Calculated properties

r2SCAN meta-GGA gives the (210) surface plane of orthorhombic NiB (nickel monoboride) [Pnma] (spin-unpolarized) a work function of 5.21 eV. DFT (PBEsol) gives the (11-20) surface plane of trigonal MoCrC [P3m1] (4.4 Å thick film) a work function of 4.16 eV. r2SCAN meta-GGA predicts that the (111) surface of Mg5In3 [Fmmm] (ending in half a plane of Mg over In, Mg and Mg) has a work function of 3.84 eV. r2SCAN meta-GGA gives the (11-23) surface of KTiTe2 [R-3m] a work function of 3.28 eV. HSE06 hybrid DFT predicts that the (100) surface plane of tetragonal BaAgGa3 [I4mm] (9.0 Å thick film) has a work function of 3.33 eV. r2SCAN meta-GGA predicts that the (101) surface of Sc2Au2Sn [P4/mbm] has a work function of 3.60 eV. DFT (PBEsol) predicts that a (100) slab of AlB2P2As (~9 Å thick, indexed on the ordered crystal's axes, outermost As replaced by Sb) has a work function of 4.77 eV. r2SCAN meta-GGA gives the (001) surface plane of orthorhombic Nb3B3C [Cmcm] (outermost layer Nb3B3C, subsurface Nb3B3C) a work function of 4.02 eV. r2SCAN meta-GGA gives the (10-12) surface of Rh3Zn2Sb [P-3m1] a work function of 4.76 eV. r2SCAN meta-GGA gives the (11-1) surface plane of monoclinic DyNi2B2 [C2/c] (outermost layer Dy, subsurface Ni) a work function of 2.76 eV. DFT-LDA predicts that the (100) surface plane of tetragonal Ni4Zn3Ge [I4/mmm] (3.8 Å thick film) has a work function of 4.36 eV. r2SCAN meta-GGA predicts that the (100) surface of Pd4TlAs3 [Imm2] has a work function of 4.66 eV.